We ran Boltzmann equation in the hybrid HSE06, with O's mass set to 4 on rock-salt NiO (temperature: 300, mass of: O, mass: 4.0) (remark: without scattering by spins) and found that its κ_ph,b (300 K, HSE06 BTE, modified mass for one atomic species) is 84.98 W/m·K and its HSE06 phonon thermal conductivity in the c direction at room temperature from the Boltzmann transport equation with the mass of one atomic species changed is 84.98 W/m·K.